Simulation summary

Formula & Space group & Functional & 3p orbital population per K atom (occupied states) & DOS-weighted average of E − E_VBM over occupied K 3p states [eV] & 6d orbital population per Am atom (occupied states) & DOS-weighted average of E − E_VBM over occupied Am 6d states [eV] & 5f orbital population per Am atom (occupied states) & DOS-weighted average of E − E_VBM over occupied Am 5f states [eV] \\
\hline
AmK3O4 & #13 & DFT (r2SCAN) & 5.9 & -12.96 & 1.5 & -2.95 & 5.8 & -1.37 \\